Simulation summary

Compound, Space group, Functional, Result
RbLi2Ga2(BO3)3, P2/c, DFT-r2SCAN, nearest-neighbour B–O distance 1.33 Å; nearest-neighbour Ga–O distance 1.83 Å; nearest-neighbour Li–O distance 1.85 Å; nearest-neighbour Rb–O distance 2.99 Å
Pd5AgAu4, P4/mmm, DFT-r2SCAN, nearest-neighbour Pd–Ag distance 2.83 Å; nearest-neighbour Pd–Au distance 2.83 Å